Compound & Space group & Theory & Theoretical smallest direct gap [eV] \\
\hline
Cs2KMn2Br7 & I4/mmm & HSE06 & 4.67 \\